formula	space group	method	constant-volume heat capacity at 50 K [J/(mol K)]	constant-volume heat capacity at 100 K [J/(mol K)]	constant-volume heat capacity at 200 K [J/(mol K)]	constant-volume heat capacity at 298 K [J/(mol K)]	constant-volume heat capacity at 600 K [J/(mol K)]	constant-volume heat capacity at 1000 K [J/(mol K)]
SrSiTeO6	#149	r²SCAN	20.7	54.9	113.4	153.9	201.6	215.1
BaPdSe2	#63	r2SCAN+rVV10	45.6	76.0	92.4	96.4	98.8	99.6
GeNb2O6	#160	r²SCAN	30.6	77.4	142.2	174.6	207.9	217.8
ordered Mg0.75Zn0.25O	#65	r²SCAN	2.2	10.8	29.0	38.2	46.4	48.6